Computed values

| Formula | Symmetry | Method | Result |
|---|---|---|---|
| Y2Ni4As3P | No. 115 | r2SCAN meta-GGA | unscreened intraband plasma energy 3.95 eV; minimum unscreened plasma energy over polarizations 3.05 eV; lowest plasmon frequency 18.08 eV; solar absorptance α_s (opaque) 44 %; luminous transmittance T_lum for a 10 nm thin film 26 %; spectral extent of optical hyperbolicity 0.00 eV |
| LaAu2Ga2Sn | No. 164 | r2SCAN meta-GGA | unscreened intraband plasma energy 5.02 eV; minimum unscreened plasma energy over polarizations 3.91 eV; lowest plasmon frequency 12.60 eV; localized surface plasmon resonance quality factor −ε_1/ε_2 at 633 nm 0.45; solar absorptance α_s (opaque) 31 %; luminous transmittance T_lum for a 10 nm thin film 21 % |
| BaIr3Ga2 | No. 191 | r2SCAN meta-GGA | unscreened intraband plasma energy 5.64 eV; minimum unscreened plasma energy over polarizations 4.04 eV; lowest plasmon frequency 12.52 eV; localized surface plasmon resonance quality factor −ε_1/ε_2 at 633 nm 0.75; solar absorptance α_s (opaque) 34 %; luminous transmittance T_lum for a 10 nm thin film 36 % |
| Laves phase Mg2Cu3Si | - | r2SCAN meta-GGA | unscreened intraband plasma energy 5.42 eV; minimum unscreened plasma energy over polarizations 4.61 eV; lowest plasmon frequency 16.07 eV; solar absorptance α_s (opaque) 38 %; luminous transmittance T_lum for a 10 nm thin film 15 %; spectral extent of optical hyperbolicity 0.00 eV |
| Hf4InC2P | No. 187 | r2SCAN meta-GGA | unscreened intraband plasma energy 4.04 eV; minimum unscreened plasma energy over polarizations 1.64 eV; lowest plasmon frequency 19.12 eV; solar absorptance α_s (opaque) 50 %; luminous transmittance T_lum for a 10 nm thin film 29 %; spectral extent of optical hyperbolicity 0.00 eV |
| Pd4BBi | No. 15 | r2SCAN meta-GGA | unscreened intraband plasma energy 4.36 eV; minimum unscreened plasma energy over polarizations 3.85 eV; localized surface plasmon resonance quality factor −ε_1/ε_2 at 633 nm 0.31; solar absorptance α_s (opaque) 37 %; luminous transmittance T_lum for a 10 nm thin film 27 %; spectral extent of optical hyperbolicity 0.00 eV |
| La2AuSn8 | No. 123 | r2SCAN meta-GGA | unscreened intraband plasma energy 4.94 eV; minimum unscreened plasma energy over polarizations 4.44 eV; lowest plasmon frequency 13.24 eV; localized surface plasmon resonance quality factor −ε_1/ε_2 at 633 nm 0.96; solar absorptance α_s (opaque) 25 %; luminous transmittance T_lum for a 10 nm thin film 20 % |
| RhPdAgSn | F-43m | r2SCAN meta-GGA | unscreened intraband plasma energy 6.02 eV; localized surface plasmon resonance quality factor −ε_1/ε_2 at 633 nm 0.25; solar absorptance α_s (opaque) 40 %; luminous transmittance T_lum for a 10 nm thin film 35 %; average imaginary part of the interband relative permittivity (800–2500 nm) 17 |
| La2ScRh4P3 | P-4m2 | r2SCAN meta-GGA | unscreened intraband plasma energy 2.12 eV; minimum unscreened plasma energy over polarizations 1.66 eV; lowest plasmon frequency 15.44 eV; solar absorptance α_s (opaque) 52 %; luminous transmittance T_lum for a 10 nm thin film 28 %; spectral extent of optical hyperbolicity 0.00 eV |
| Y5RuRh4 | P4/mmm | r2SCAN meta-GGA | unscreened intraband plasma energy 4.34 eV; minimum unscreened plasma energy over polarizations 4.21 eV; lowest plasmon frequency 11.38 eV; localized surface plasmon resonance quality factor −ε_1/ε_2 at 633 nm 0.44; solar absorptance α_s (opaque) 40 %; luminous transmittance T_lum for a 10 nm thin film 43 % |
| SrCaNi3 | P3m1 | r²SCAN+rVV10 | unscreened intraband plasma energy 3.38 eV; minimum unscreened plasma energy over polarizations 2.69 eV; lowest plasmon frequency 7.84 eV; localized surface plasmon resonance quality factor −ε_1/ε_2 at 633 nm 0.63; solar absorptance α_s (opaque) 41 %; luminous transmittance T_lum for a 10 nm thin film 46 % |
| SrPdGa6 | P4/mmm | r2SCAN meta-GGA | unscreened intraband plasma energy 5.81 eV; minimum unscreened plasma energy over polarizations 3.74 eV; lowest plasmon frequency 13.44 eV; localized surface plasmon resonance quality factor −ε_1/ε_2 at 633 nm 0.21; solar absorptance α_s (opaque) 34 %; luminous transmittance T_lum for a 10 nm thin film 22 % |
| Ca8Au2Bi | No. 12 | r2SCAN meta-GGA | unscreened intraband plasma energy 2.29 eV; minimum unscreened plasma energy over polarizations 2.04 eV; lowest plasmon frequency 10.32 eV; localized surface plasmon resonance quality factor −ε_1/ε_2 at 633 nm 0.59; solar absorptance α_s (opaque) 42 %; luminous transmittance T_lum for a 10 nm thin film 44 % |
| Sr6Mg7 | No. 166 | r2SCAN meta-GGA | unscreened intraband plasma energy 3.31 eV; minimum unscreened plasma energy over polarizations 3.16 eV; lowest plasmon frequency 9.00 eV; localized surface plasmon resonance quality factor −ε_1/ε_2 at 633 nm 1.9; solar absorptance α_s (opaque) 24 %; luminous transmittance T_lum for a 10 nm thin film 51 % |
| LaIr2SnSb | No. 129 | r2SCAN meta-GGA | unscreened intraband plasma energy 3.62 eV; minimum unscreened plasma energy over polarizations 2.65 eV; lowest plasmon frequency 15.69 eV; solar absorptance α_s (opaque) 49 %; luminous transmittance T_lum for a 10 nm thin film 33 %; spectral extent of optical hyperbolicity 0.00 eV |
| NiAuSe2 | No. 166 | r2SCAN meta-GGA | unscreened intraband plasma energy 2.76 eV; minimum unscreened plasma energy over polarizations 1.16 eV; lowest plasmon frequency 18.25 eV; solar absorptance α_s (opaque) 58 %; luminous transmittance T_lum for a 10 nm thin film 37 %; spectral extent of optical hyperbolicity 0.33 eV |
| Ca6Mg5Zn | No. 65 | r2SCAN meta-GGA | unscreened intraband plasma energy 5.12 eV; minimum unscreened plasma energy over polarizations 5.02 eV; lowest plasmon frequency 10.12 eV; localized surface plasmon resonance quality factor −ε_1/ε_2 at 633 nm 0.58; solar absorptance α_s (opaque) 31 %; luminous transmittance T_lum for a 10 nm thin film 40 % |
| Hf3PtAl3Ge2 | No. 189 | r2SCAN meta-GGA | unscreened intraband plasma energy 3.14 eV; minimum unscreened plasma energy over polarizations 2.29 eV; lowest plasmon frequency 18.29 eV; solar absorptance α_s (opaque) 46 %; luminous transmittance T_lum for a 10 nm thin film 20 %; spectral extent of optical hyperbolicity 0.00 eV |
| Sr3Al2Ge2 | No. 71 | r2SCAN meta-GGA | unscreened intraband plasma energy 2.32 eV; minimum unscreened plasma energy over polarizations 0.72 eV; lowest plasmon frequency 0.69 eV; interband absorption onset energy 0.74 eV; width Δ(ħω) of the transparency band above the plasmon 0.05 eV; solar absorptance α_s (opaque) 59 % |
| CaMg3Cu2 | P6/mmm | r2SCAN meta-GGA | unscreened intraband plasma energy 5.93 eV; minimum unscreened plasma energy over polarizations 5.19 eV; lowest plasmon frequency 10.47 eV; localized surface plasmon resonance quality factor −ε_1/ε_2 at 633 nm 2.0; solar absorptance α_s (opaque) 20 %; luminous transmittance T_lum for a 10 nm thin film 41 % |
| CaYCo4Ge4 | No. 123 | r2SCAN meta-GGA | unscreened intraband plasma energy 3.23 eV; lowest plasmon frequency 16.62 eV; solar absorptance α_s (opaque) 48 %; luminous transmittance T_lum for a 10 nm thin film 34 %; spectral extent of optical hyperbolicity 0.00 eV; average imaginary part of the interband relative permittivity (800–2500 nm) 29 |
| Zr2IrPt5 | No. 55 | r2SCAN meta-GGA | unscreened intraband plasma energy 3.34 eV; minimum unscreened plasma energy over polarizations 3.12 eV; lowest plasmon frequency 12.96 eV; solar absorptance α_s (opaque) 45 %; luminous transmittance T_lum for a 10 nm thin film 16 %; spectral extent of optical hyperbolicity 0.00 eV |
| AuScTe2 | No. 38 | r²SCAN+rVV10 | unscreened intraband plasma energy 4.89 eV; minimum unscreened plasma energy over polarizations 0.39 eV; lowest plasmon frequency 16.08 eV; solar absorptance α_s (opaque) 49 %; luminous transmittance T_lum for a 10 nm thin film 30 %; spectral extent of optical hyperbolicity 0.86 eV |
| Ni3Zn2B | No. 12 | r2SCAN meta-GGA | unscreened intraband plasma energy 5.03 eV; minimum unscreened plasma energy over polarizations 4.27 eV; lowest plasmon frequency 14.62 eV; localized surface plasmon resonance quality factor −ε_1/ε_2 at 633 nm 0.38; solar absorptance α_s (opaque) 39 %; luminous transmittance T_lum for a 10 nm thin film 33 % |